1. tetragonal AlMnV₄ (P4/mmm, tetragonal), substitutional titanium on the vanadium site (next to 4 Al, 1 Mn and 9 V), substitution level 1/16: MS0 (remark: doubtful: it includes the strain energy of another functional's geometry) substitutional energy -0.3 eV
2. monoclinic Sn₃BaS₄ (Pm, monoclinic), substitutional indium on the tin site (site 3 of 3), substitution level 1/12: WC (remark: doubtful: it includes the strain energy of another functional's geometry) substitutional energy 0.5 eV
3. cubic Zn₂Pu (Fd3̄m, cubic), substitutional tungsten on the plutonium site, substitution level 1/8: PET-OMat-S (machine-learned potential) substitutional energy 2.4 eV
4. rhombohedral Al₃InP₄ (R3m, rhombohedral), substitutional cadmium on the indium site, substitution level 1/4: LDA (remark: doubtful: it includes the strain energy of another functional's geometry) substitutional energy 0.9 eV
5. rhombohedral Ni₃IrY₂ (R3̄m, rhombohedral), substitutional gold on the iridium site, substitution level 1/4: GGA-PBEsol substitutional energy 0.2 eV
6. MoSi2-type PdTi₂, substitutional tungsten on the titanium site, substitution level 1/18: MACE-MPA-0 (machine-learned potential) substitutional energy 1.1 eV
7. pilsenite (Bi4Te3) (R-3m), Sr substituting for Bi (6-fold site), 1 in 16: HSE substitutional energy -3.0 eV
8. ferroelectric TaLiO₃ (R3c, rhombohedral), substitutional aluminum on the tantalum site, substitution level 1/8: r²SCAN (remark: doubtful: two programs disagree under PBEsol) substitutional energy 5.5 eV
9. Zn15In (P-6m2), Sn substituting for Zn (site 3 of 5), 1 in 45: r2SCAN+SOC (remark: doubtful: it includes the strain energy of another functional's geometry) substitutional energy 1.1 eV
10. Sr3Ca2Sb3 (P63/mcm), Sc substituting for Ca, 1 in 8: r2SCAN+SOC substitutional energy 1.3 eV
11. tetragonal HgCd₃Mg₂Te₆ (P4̄m2, tetragonal), substitutional beryllium on the magnesium site, substitution level 1/8: PET-OMAD-S (machine-learned potential) substitutional energy 1.2 eV
12. tetragonal GaIr₅Mg₂B₂ (P4/mbm, tetragonal), substitutional cobalt on the iridium site (4-fold site), substitution level 1/20: HSE (remark: doubtful: it includes the strain energy of another functional's geometry) substitutional energy 1.0 eV